Simulation summary

r²SCAN gives CaNi4Cu (P-6m2) a unit cell volume of 81.42 Å³, a number of formula units Z of 1 and a volume per atom of 13.57 Å³. r²SCAN predicts that Al2W3N6 (P63/mcm) has a unit-cell volume (Z = 2) of 213.8 Å³. r2SCAN+D3(BJ)-ATM+SOC predicts that Ti3Mo4 (I4/mmm) has a conventional cell volume (Z = 2) of 221.6 Å³ and a volume per atom of 15.83 Å³. r²SCAN gives MgZr4InC2 (P-6m2) a volume of the conventional unit cell (Z = 1) of 150.3 Å³ and a volume per atom of 18.79 Å³. MACE-MPA-0 (machine-learned potential) predicts that Ba2SrTi3O9 (P4mm) has a conventional cell volume of 195.7 Å³, a number of formula units Z of 1 and a volume per atom of 13.05 Å³. r²SCAN predicts that BaSrOsRhO6 (R3) has a volume of the conventional unit cell (hexagonal axes) of 384.2 Å³, a number of formula units Z of 3 and a volume per atom of 12.81 Å³. PBEsol predicts that Ca2TiNbO6 (P4/mmm) has a unit cell volume of 120.1 Å³ and a number of atoms in the cell of 10. PBE predicts that MnSe (R-3m) has a unit cell volume (hexagonal axes) of 118.0 Å³, a number of atoms in the cell of 6 and a volume per atom of 19.66 Å³. PBEsol predicts that MgHgZnTe3 (P3m1) has a volume of the unit cell of 191.5 Å³, a number of formula units Z of 1 and a volume per atom of 31.91 Å³. r2SCAN+D3(BJ) predicts that NbMoSSe3 (P3m1) has a unit-cell volume of 123.4 Å³ and a number of formula units Z of 1. MACE-MPA-0 (machine-learned potential) gives calcium monoaluminate (CaAl2O4) (P6322) a unit cell volume of 193.1 Å³ and a number of formula units Z of 2. PBEsol gives GaAl4Sb5 (R3m) a cell volume V (hexagonal axes) of 871.7 Å³, a number of formula units Z of 3 and a volume per atom of 29.06 Å³. LDA+SOC predicts that Ga3AlAs2Sb2 (Pmm2) has a unit cell volume of 199.3 Å³, a number of formula units Z of 1 and a volume per atom of 24.92 Å³. HSE06 gives InBSb2 (R3m) a cell volume (hexagonal axes) of 587.8 Å³ and a number of formula units Z of 6. r²SCAN predicts that Ga2Al2SbAs3 (P3m1) has a unit cell volume of 195.3 Å³ and a number of formula units Z of 1. r2SCAN+D4 predicts that InGaSb2Se2 (Pm) has a unit cell volume of 189.8 Å³ and a number of atoms in the cell of 6.